Calculated properties

Pd2RhTe4 (C2/m) | r2SCAN (remark: metallic, and in good metals electrons carry most of the heat) | bulk modulus divided by modulus of rigidity: 3.14 | compressional wave velocity: 3.88 km/s | transverse elastic wave velocity vt: 1.84 km/s | average speed of sound: 2.07 km/s | Debye temperature TD: 217 K | κL,min: 0.52 W m⁻¹ K⁻¹
Bi24O41V2 (P222) | r2SCAN | bulk modulus divided by modulus of rigidity: 1.99 | compressional wave velocity: 3.27 km/s | transverse elastic wave velocity vt: 1.79 km/s | average speed of sound: 2.00 km/s | Debye temperature TD: 235 K | κL,min: 0.59 W m⁻¹ K⁻¹